Compound, Symmetry, Case, Method, Remark, Result
Ta-Pd-Zn compound TaPd6Zn, "P4/mmm, tetragonal", -, r2SCAN+SOC, -, average DOS within approximately ±0.4 eV of the Fermi level 0.429 states/eV per atom
Pd3AgTe, P21/m, -, r²SCAN, -, reflectivity (450 nm) 48 %; reflectivity (550 nm) 55 %; reflectivity (633 nm) 58 %; reflectivity (650 nm) 58 %
Ni-Rh-Cu-In compound NiRhCuIn, "F-43m, cubic", -, r²SCAN, -, lightness in the CIE L*a*b* color space 80; CIE 1976 a* coordinate -2; CIE b* 6; C* (CIELAB color) 6
Sn2TeBr2, "R-3m, rhombohedral", -, r2SCAN+rVV10, -, effective mass of holes in the a–b plane 0.52 m_0; hole effective mass along c 0.76 m_0
NbSn2 on Si(001), -, -, r2SCAN with HSE06 band edges, this method failed its lab check, barrier height ΦBn 0.28 eV; barrier height ΦBp 0.84 eV
Sc5Co2Pd, I4/mcm, -, r²SCAN, -, maximum spin moment within an atomic sphere 0.68 μ_B
Rb4TlI5 (rubidium thallium iodide), "Immm, orthorhombic", -, r2SCAN+rVV10, -, convex hull distance ΔE_hull 7 meV atom⁻¹; atomization energy per atom 2.80 eV per atom; density ρ 4.15 g/cm³; E_form (SOC) -1.477 eV per atom
CsNdS2 (cesium neodymium sulfide), "R-3m, rhombohedral", temp. 300 K, r2SCAN+rVV10, -, frequency at which the normalised accumulated lattice thermal conductivity reaches 50% 49 cm⁻¹; frequency at which the normalised accumulated lattice thermal conductivity reaches 90% 110 cm⁻¹